Calculated properties

DFT-r2SCAN gives Ba3PdRu2O9 in P63/mmc a volume of the conventional unit cell (30 atoms) of 423.3 Å³. MACE-MPA-0 (machine-learned potential) predicts that CaMg<sub>2</sub>Sb<sub>2</sub>O<sub>8</sub> in P-3 has a volume of the conventional unit cell of 218.5 Å³, a number of atoms in the cell of 13 and a volume per atom of 16.81 Å³.